DFT results

VASP (PBEsol) predicts that zinc-doped GaAs with a dopant concentration of 10^19.25 cm⁻³, annealed at 475 °C after growth at 875 °C, an anion share of 0.3 and a hydrogen partial pressure of 10^−1 bar (remark: in holes, at the solubility limit) has a log10 of the doping limit in cm⁻³ of 20.52.